Calculated properties

an orthorhombic NaAlF<sub>4</sub> (010)/tetragonal MgF<sub>2</sub> (110) junction was studied in r2SCAN+rVV10 with HSE06 band edges, where its valence-band edge of NaAlF<sub>4</sub> above that of MgF<sub>2</sub> equals 1.25 eV and its conduction-band edge of NaAlF<sub>4</sub> above that of MgF<sub>2</sub> equals 0.914 eV. Ca<sub>4</sub>Au<sub>3</sub>Sn (space group Pmm2, no. 25) was studied in DFT-r2SCAN, where its bulk modulus equals 49 GPa. MgZr<sub>2</sub>Al (space group P4/mmm, no. 123) was studied in DFT (LDA), where its min. optical phonon freq. at Γ (imag. as negative) equals 114.3 cm^-1. Within DFT-r2SCAN, Sr<sub>2</sub>SnO<sub>4</sub> (space group P2<sub>1</sub>/c, no. 14) (uniaxial strain ε = +1.6% along [010]) is found to have a volume of 16.6 Å³ per atom. Within DFT-r2SCAN, Ag<sub>4</sub>InGa<sub>4</sub> (space group P4<sub>2</sub>/nmc, no. 137) is found to have a reflectivity for light of wavelength 450 nm of 73 %, a reflectivity for light of wavelength 550 nm of 74 %, a reflectivity for light of wavelength 633 nm of 74 % and a reflectivity for light of wavelength 650 nm of 74 %. ThCoBi (space group F-43m) was studied in DFT-r2SCAN, where its formation energy per atom equals -0.44 eV/atom. KMgAuSe<sub>2</sub> (space group P2/c, no. 13) was studied in DFT-HSE06, where its formation energy per atom equals -1.06 eV/atom. Cu2ZnB2O6 (space group P21/c) was studied in DFT-r2SCAN, where its m<sub>h</sub>* along b equals 2.0 m₀ and its hole effective mass at 13° from the a* axis equals 43 m₀. W<sub>3</sub>GaC<sub>2</sub> (space group P6<sub>3</sub>/mmc, no. 194) was studied in OFR2 (remark: doubtful: it includes the strain energy of another functional's geometry), where its formation energy per atom equals 0.14 eV/atom. Within DFT-r2SCAN, Ba<sub>2</sub>RuO<sub>5</sub> (space group I4mm, no. 107) is found to have a Fröhlich polaron coupling constant for holes of 5.36, an E<sub>bind</sub> of the hole polaron of 179 meV, a polaron effective mass m<sub>p</sub>* (holes) of 15 m₀ and an effective longitudinal optical phonon frequency of 31 meV. Y<sub>7</sub>Zn<sub>2</sub>H<sub>10</sub> (space group I4/mmm, no. 139) was studied in DFT-r2SCAN, where its ρ equals 4.74 g/cm3, its energy relative to the most stable decomposition products equals 2 meV per atom, its cohesive energy equals 3.61 eV/atom and its DOS at the Fermi level equals 0.29 per eV per atom. a tetragonal Si<sub>3</sub>Ge (112) [diamond structure (110)]/cubic AlP (110) junction was studied in r2SCAN+rVV10 with dielectric-dependent hybrid r2SCAN band edges (remark: not checked against measurements), where its valence-band edge of Si<sub>3</sub>Ge above that of AlP equals 1.55 eV and its conduction-band edge of Si<sub>3</sub>Ge above that of AlP equals -0.20 eV. An O-site vacancy (V<sub>O</sub>) in hexagonal SrAl<sub>2</sub>O<sub>4</sub> (space group P6<sub>3</sub>, no. 173) (6c site at fractional coordinates (0.09, 0.37, 0.51), growth optimized for forming this defect) was studied in r2SCAN with HSE06 band edges (remark: further charges may be stable), where its defect formation energy at mid-gap equals -0.47 eV. Within r2SCAN+rVV10, cubic NaCl (100) on orthorhombic ZnSb (100) is found to have a work per unit area to separate the interface into two free surfaces of 0.189 J/m^2, a closest atomic contact across the interface of 3.22 Å and an interfacial dipole energy of -0.126 eV. Within DFT-r2SCAN, a neutral Cr-site vacancy (V<sub>Cr</sub>) in SrCrO<sub>4</sub> (space group P2<sub>1</sub>/c, no. 14) (Cr-rich conditions) is found to have a ΔM<sub>tot</sub> of 0.0 μ_B. Within r2SCANh, LiGeNO (space group R3m, no. 160) is found to have a calculated direct band gap of 3.826 eV. Within r2SCAN+rVV10 with HSE06 band edges, monolayer ZrNCl on Re(10-10) (remark: this method failed a lab check: a barrier's change between two contacts, against spectra) is found to have a φ<sub>Bn</sub> of 0.094 eV and a φ<sub>Bp</sub> of 2.787 eV. N-type conduction in K<sub>3</sub>BAs<sub>2</sub> (space group C2/c, no. 15) was studied in HSE06+SOC, where its thermopower S with 1e+18 carriers/cm³ at 600 K equals -630 μV/K, its thermopower S with 1e+19 carriers/cm³ at 600 K equals -433 μV/K, its thermopower S with 1e+20 carriers/cm³ at 600 K equals -246 μV/K and its thermopower S with 1e+21 carriers/cm³ at 600 K equals -84 μV/K. Within DFT-r2SCAN, MgHf<sub>4</sub>In<sub>5</sub> (space group P4/mmm, no. 123) is found to have a plasma frequency ω<sub>p</sub> of 4.31 eV, an rms electron group velocity at E<sub>F</sub> of 5.72 ×10⁵ m/s, a product of electrical resistivity ρ and carrier mean free path λ of 16.3 ×10⁻¹⁶ Ω m², a minimum plasma frequency of 2.83 eV, a maximum plasma frequency of 4.88 eV and a resistivity × MFP along the best axis of 12.9 ×10⁻¹⁶ Ω m². Within DFT-r2SCAN, TaHf<sub>2</sub>S<sub>2</sub>Se<sub>4</sub> (space group P3m1, no. 156) is found to have an electronic density of states near the Fermi level (within about 0.2 eV) of 0.264 states/eV per atom. ZnAl3 (space group Pm-3m) was studied in DFT-r2SCAN, where its imaginary part of the interband dielectric function at 3 eV equals 8.3 and its imaginary part of the interband dielectric function at 5 eV equals 1.3. a tetragonal ZnSiAs<sub>2</sub> (100)/tetragonal AlGaAs<sub>2</sub> (001) [zincblende (100)] junction, coincidence cell 4 was studied in DFT-HSE06 (remark: not checked against measurements), where its valence-band edge of ZnSiAs<sub>2</sub> above that of AlGaAs<sub>2</sub> equals 0.12 eV and its conduction-band edge of ZnSiAs<sub>2</sub> above that of AlGaAs<sub>2</sub> equals 0.05 eV. Within DFT-r2SCAN, CrNiIr2 (space group Pmmm) is found to have a C<sub>44</sub> of 195 GPa, a C<sub>55</sub> of 115 GPa and a C<sub>66</sub> of 192 GPa. An As antisite on the S site (As<sub>S</sub>) in AgIn<sub>2</sub>AsS<sub>2</sub> (space group I-4m2, no. 119) (defect formation energy minimized over growth conditions) was studied in r2SCAN+rVV10 with HSE06 band edges (remark: further charges may be stable), where its defect formation energy at mid-gap equals 0.62 eV.